{"formula": "Suzuki-type Li6MgCl8", "xc": "HSE06", "calculated band-gap energy [eV]": 7.50}
{"formula": "Zr2Rh2In3", "sg": "C2/m", "xc": "r2SCAN", "mean imaginary part of the interband dielectric function from 800 to 2500 nm": 35}
{"formula": "orthorhombic ordered In0.6Al0.4P0.2As0.8", "sg": "Imm2", "xc": "HSE06", "volume per atom [Å³/atom]": 25.5}
{"formula": "monoclinic Sr2NpO5", "sg": "C2/c", "xc": "r2SCAN", "minimum Np–O interatomic distance [Å]": 1.96, "minimum Sr–O interatomic distance [Å]": 2.45}
{"formula": "NiVF4", "sg": "P-421m", "xc": "r2SCAN+U", "maximum atomic magnetic moment μ_max [μB]": 2.26, "saturation magnetic polarisation Js [T]": 0.00, "magnetic energy difference ΔE = E_other − EFM (lowest-energy other order) [meV per magnetic atom]": -21}
{"formula": "La3AlSe2", "sg": "Immm", "xc": "r2SCAN+rVV10", "unscreened Drude plasma frequency ħω_p [eV]": 2.34, "minimum unscreened ħω_p over polarizations [eV]": 2.08, "energy of the lowest plasmon mode [eV]": 11.46, "−Re(ε)/Im(ε) at a wavelength of 633 nm": 0.07, "solar absorptance at zero transmittance [%]": 55, "fraction of daylight transmitted by a 10-nm-thick film [%]": 51}
{"formula": "orthorhombic vanadium tetrafluoride (VF4)", "sg": "Cmmm", "xc": "r2SCAN+U+rVV10", "compression modulus [GPa]": 28}
{"formula": "tetragonal V7Ir", "sg": "I4/mmm", "xc": "PET-OMat-S (machine-learned potential)", "lowest optical phonon frequency at Γ (imaginary shown as negative) [cm^-1]": 148.0}
{"formula": "Ge0.9375Sn0.0625–In0.375Ga0.625P heterointerface grown on Ge(110)", "xc": "HSE06 + SOC", "remark": "this method failed a lab check: barrier for electrons", "conduction band offset Ec(In0.375Ga0.625P) − Ec(Ge0.9375Sn0.0625) [eV]": 0.343}
{"formula": "tetragonal TiTaCu", "sg": "P4/nmm", "case": "at 9 GPa", "xc": "GAM", "lowest optical phonon frequency at Γ (imaginary shown as negative) [cm^-1]": 114.7}
{"formula": "Li3V2(HPO4)2(PO4)2", "sg": "P1", "xc": "r2SCAN+U", "mh at 4° to the (100) plane normal [mₑ]": 7.6, "effective mass of holes at 9° to the b-axis [mₑ]": 20}
{"formula": "triclinic AlPSe3S", "sg": "P1", "case": "at 300 K", "xc": "r2SCAN+rVV10", "phonon frequency at which cumulative κ_lat reaches 50% of the total [cm^-1]": 42, "phonon frequency at which cumulative κ_lat reaches 90% of the total [cm^-1]": 118}
{"formula": "monoclinic Na2ScInO4", "sg": "P2/m", "xc": "r2SCAN", "principal component of the electric field gradient at the scandium site [×10²¹ V/m²]": 1.98, "asymmetry parameter of the electric field gradient at Sc": 0.69, "absolute value of eQV_zz/h at the scandium nucleus [MHz]": 10.6, "highest-frequency Sc NQR line [MHz]": 2.15, "principal component of the electric field gradient at the indium site [×10²¹ V/m²]": 4.90, "asymmetry parameter of the electric field gradient at In": 0.10}
{"formula": "KAgCoBr5", "sg": "C2/c", "xc": "r2SCAN+U+rVV10", "energy above the convex hull [meV/atom]": 48, "density [g/cm³]": 4.17}
{"formula": "P213 RuSi(110) on Fd-3m Si(110)", "xc": "r2SCAN+rVV10 with HSE06 band edges", "valence band offset Ev(RuSi) − Ev(Si) [eV]": 0.332, "conduction band offset Ec(RuSi) − Ec(Si) [eV]": -0.0877}
{"formula": "CuAu-ordered In0.5Ga0.5P", "case": "at 300 K", "xc": "r2SCAN", "3rd-order/2nd-order force ratio in percent for thermal displacements with classical statistics": 16, "4ph percentage of the scattering rate of heat-carrying modes": 25, "percent of lattice heat conduction due to interband phonon tunneling": 0.00}
{"formula": "Sc5Ni4Ge6", "sg": "Immm", "case": "(001) surface, no spin", "xc": "r2SCAN+rVV10", "specific surface energy [J/m2]": 1.89}
{"formula": "Zr2WMoS8", "sg": "Pmm2", "case": "Se substituting for S (next to 2 Mo and 1 Zr), 1 in 16", "xc": "GFN1-xTB (tight binding)", "average DOS within approximately ±0.4 eV of the Fermi level [states/eV per atom]": 0.512}
{"formula": "tetragonal Ca2Ni3PdAs4", "sg": "P-4m2", "xc": "r2SCAN", "energy width ΔE of the hyperbolic window [eV]": 0.00, "mean imaginary part of the interband dielectric function from 800 to 2500 nm": 38}
{"formula": "orthorhombic Ti5Ge4", "sg": "Pnma", "case": "at 300 K", "xc": "r2SCAN", "median mean free path of heat carriers [nm]": 41, "thermal-conductivity-weighted median phonon group velocity [km s⁻¹]": 3.4, "κ-weighted median phonon relaxation time [ps]": 11}
{"formula": "Pb8Se3Te5", "sg": "Pmm2", "case": "neutral Te vacancy (site 3 of 3), 32-atom cell", "xc": "LDA", "remark": "doubtful", "calculated maximum gap around the Fermi energy [eV]": 0.229}
{"formula": "trigonal CsNaSnF6", "sg": "P312", "xc": "r2SCAN + SOC", "split-off energy Δso [eV]": 0.069, "spin splitting of the valence band [meV]": 0.00, "spin splitting ΔCB [meV]": 0.00}
{"formula": "tetragonal Mg2Ag6Al", "sg": "P42/mnm", "xc": "r2SCAN", "reflectance at a wavelength of 450 nm [%]": 68, "reflectance at a wavelength of 550 nm [%]": 71, "reflectance at a wavelength of 633 nm [%]": 78, "reflectance at a wavelength of 650 nm [%]": 79}
{"formula": "wolframite-type indium tantalate", "xc": "r2SCAN", "c-axis hole effective mass [mₑ]": 2.5, "hole effective mass along a [mₑ]": 3.1, "b-axis hole effective mass [mₑ]": 3.3}